First-principles data

Mo2O3 (space group No. 167) (element: Mo) was studied in r²SCAN, with a core hole, where its average Mo 3d5/2 binding energy (core-hole method) equals 228.60 eV and its span of 3d5/2 XPS binding energies over all molybdenum sites equals 0.00 eV.